{"compound": "ordered Zr0.25Ti0.75N", "space_group": "P4/mmm, No. 123", "method": "PET-OMAD-S (machine-learned potential)", "unit cell volume [Å³]": 80.18, "number of atoms in the cell": 8}
{"compound": "Al1 Ga1 Ir2", "space_group": "Fm-3m, No. 225", "method": "PET-MAD-S 1.6 (machine-learned potential)", "unit cell volume [Å³]": 218.5, "number of formula units Z": 4, "volume per atom [Å³]": 13.65}